Calculated properties

r²SCAN predicts that CsRbPd [F-43m] has a cell volume V of 561.6 Å³ and a number of formula units Z of 4.
PET-MAD-S 1.6 (machine-learned potential) predicts that InBeAs [P63/mmc] has a cell volume V of 127.3 Å³, a number of atoms in the cell of 6 and a volume per atom of 21.21 Å³.